Computed values

ScCo5Al4 [P4/mmm]
functional: DFT (r2SCAN)
magnetic moment per formula unit: 0.00 μB

rhombohedral VMoF₆ [R3̄]
functional: LDA+U
remark: doubtful: it relaxed to a cell whose proportions differ from the given one's by over 8%
magnetic moment per formula unit: 5.00 μB

cubic Co₃InN [Pm3̄m]
functional: mTASK
magnetic moment per formula unit: 3.26 μB

tetragonal La₄As₃ [I4/mmm]
functional: r²SCAN+rVV10
magnetic moment per formula unit: 0.00 μB

rhombohedral HfNCl [R3̄m]
functional: r²SCAN+D4
magnetic moment per formula unit: 0.00 μB

rhombohedral Na₂CuBe₃P₃ [R3m]
functional: DFT-PBEsol
magnetic moment per formula unit: 0.00 μB

orthorhombic SrCdNi₄O₈ [Imm2]
functional: PBE+U
magnetic moment per formula unit: 0.00 μB

tetragonal LiBiGeS₄ [P4/nnc]
functional: r²SCAN+rVV10
magnetic moment per formula unit: 0.00 μB

trigonal BeSc₄SiS₃ [P3m1]
functional: DFT (r2SCAN)
magnetic moment per formula unit: 0.00 μB

rhombohedral Ba₄Cu₃O₆(O₂) [R3m]
functional: r²SCAN+U
magnetic moment per formula unit: 0.00 μB

hexagonal EuAgBi [P6₃mc]
functional: DFT (r2SCAN)
magnetic moment per formula unit: 7.00 μB

NiLi2CuO4 [P2/m]
functional: PBEsol+SOC
remark: another spin order may be lower
magnetic moment per formula unit: 2.52 μB

hexagonal UCo₂Ga [P6₃/mmc]
functional: DFT (r2SCAN)
magnetic moment per formula unit: 0.33 μB

monoclinic Mg₂AlO₂(BO₃) [P2/m]
functional: DFT (r2SCAN)
magnetic moment per formula unit: 0.00 μB

hexagonal SrNi₂ [P6₃/mmc]
functional: DFT (r2SCAN)
magnetic moment per formula unit: 0.49 μB

CsKPtTe3 [P-1]
functional: r²SCAN+rVV10
magnetic moment per formula unit: 0.00 μB